Simulation summary

Formula  Space group  Theory  Result
lanthanum rhodium phosphide (LaRh2P2)  P4/nmm, #129  r²SCAN, quasi-harmonic to first order, at constant pressure, with the electrons' part, if any  heat capacity at constant pressure at 300 K by r2SCAN 119.0 J/(mol K)
RuRhCo  I4mm  PBEsol+DMFT  electronic heat capacity coefficient γ 13.878 mJ/(mol K²)
AgAlS2  Pna21  r2SCAN meta-GGA  vibrational entropy (50 K) 20.8 J/(mol K); vibrational entropy (100 K) 47.2 J/(mol K); vibrational entropy (200 K) 91.6 J/(mol K); vibrational entropy (298 K) 124.8 J/(mol K); vibrational entropy (600 K) 189.6 J/(mol K); vibrational entropy (1000 K) 239.2 J/(mol K)
barium palladium zinc arsenide (BaPdZnAs2)  I-4m2, #119  r2SCAN meta-GGA  energy above hull 88 meV/atom; cohesive energy 3.43 eV/atom; states at Fermi level 0.50 per eV per atom; unenhanced Sommerfeld coefficient 5.85 mJ/(mol K²); density 6.85 g/cm³